Within r2SCAN+rVV10, FeB (110) (Pnma)/Ba<sub>3</sub>P<sub>4</sub> (110) (Fdd2) is found to have a closest atomic contact across the interface of 1.89 angstrom and an interfacial dipole shift of 2.58 eV.